Simulation summary

At the PET-OMat-S+D3(BJ) (machine-learned potential) level, Ga7NP3As3 (R3m, #160) shows a volume of the conventional unit cell (hexagonal axes, Z = 3) of 842.9 Å³.
According to r2SCAN, Sc2S (P4/nmm, #129) has a unit cell volume (6 atoms) of 123.4 Å³ and a volume per atom of 20.56 Å³.
According to r2SCAN, NaMnCl3 (Pnma, #62) has a unit cell volume of 434.6 Å³ and a number of atoms in the cell of 20.
According to r2SCAN, CaBe2AsP (P3m1) has a cell volume of 84.10 Å³ and a number of formula units Z of 1.
At the PET-OMat-S (machine-learned potential) level, HfTiGe2 (P2/m, #10) shows a conventional cell volume of 70.28 Å³ and a number of formula units Z of 1.
According to r²SCAN+rVV10, CsAgTe2 (C2/m, #12) has a volume of the conventional unit cell (16 atoms) of 583.5 Å³.
At the r²SCAN+rVV10 level, Li2Pt(OH)6 (R-3, #148) shows a cell volume (hexagonal axes, 45 atoms) of 336.6 Å³.
According to SevenNet-0 (machine-learned potential), Sr2PdGa3 (P-6m2, #187) has a unit cell volume of 154.0 Å³ and a number of atoms in the cell of 6.
According to r2SCAN, GaAl2B2N5 (Cm, #8) has a unit cell volume (Z = 2) of 172.9 Å³ and a volume per atom of 8.645 Å³.
At the r²SCAN+rVV10 level, C5H6AgN3O3 (P1, #1) shows a unit cell volume of 712.1 Å³ and a number of atoms in the cell of 72.
According to r²SCAN+rVV10, CON2S2 (P2_12_12_1, #19) has a cell volume of 411.8 Å³ and a number of formula units Z of 4.
According to PBE+D3(BJ), AlBP2 (P-3m1) has a volume of the conventional unit cell (Z = 2) of 120.0 Å³.
According to HSE06+D3, SnBiTe3 (R-3, #148) has a cell volume V (hexagonal axes) of 1071 Å³, a number of atoms in the cell of 30 and a volume per atom of 35.69 Å³.
At the r2SCAN level, BaRu2GeP (I4mm) shows a unit cell volume (10 atoms) of 205.6 Å³.
According to PBE, La3Mn3Sn4 (Fdd2, #43) has a cell volume (Z = 8) of 2083 Å³ and a volume per atom of 26.04 Å³.
According to r2SCAN, NbRhAs (Pnma, #62) has a cell volume of 184.9 Å³, a number of formula units Z of 4 and a volume per atom of 15.41 Å³.
At the HSE06 level, ordered Mg0.75Hg0.25Se0.5Te0.5 (Amm2, #38) shows a cell volume V of 486.5 Å³ and a number of atoms in the cell of 16.
At the PBEsol level, Sr4AlGaTa2O12 (P4/m) shows a volume of the unit cell (20 atoms) of 241.5 Å³.
At the r2SCAN level, MnFeRu2Ga2 (P-3m1, #164) shows a unit cell volume (6 atoms) of 80.34 Å³ and a volume per atom of 13.39 Å³.
According to r2SCAN, TiMoSi (P-62m, #189) has a unit cell volume (Z = 3) of 135.0 Å³.
According to r2SCAN, Pd2ZrSi2 (I4/mmm, #139) has a cell volume V (Z = 2) of 158.0 Å³.
At the r2SCAN level, ZrPd6Au (P4/mmm, #123) shows a unit cell volume of 126.3 Å³ and a number of formula units Z of 1.
At the PBEsol level, Ag2CdI4 (P-42m) shows a unit cell volume (7 atoms) of 252.9 Å³ and a volume per atom of 36.12 Å³.
At the r²SCAN+rVV10 level, Mg2ZnBeTe4 (Pm, #6) shows a unit cell volume of 217.4 Å³ and a number of atoms in the cell of 8.